[PET-MAD-S 1.6 (machine-learned potential)] AlNi in #12: cell volume V = 146.2 Å³, number of formula units Z = 6, volume per atom = 12.18 Å³
[DFT (r2SCAN)] IKO₆Sr₂ in #148: cell volume V (hexagonal axes, 30 atoms) = 462.9 Å³